1. BaPmAgTe3 (space group No. 63): r2SCAN+rVV10 mean Bader effective charge QB of Ag 0.00 e, mean Bader effective charge QB of Ba 1.42 e, mean Bader effective charge QB of Pm 1.76 e, mean Bader effective charge QB of Te -1.06 e
2. SrZnCr(PO4)2 (space group No. 2): r2SCAN+U mean Bader effective charge QB of Sr 1.71 e, mean Bader effective charge QB of Zn 1.41 e, mean Bader effective charge QB of Cr 1.51 e, mean Bader effective charge QB of P 3.87 e, mean Bader effective charge QB of O -1.54 e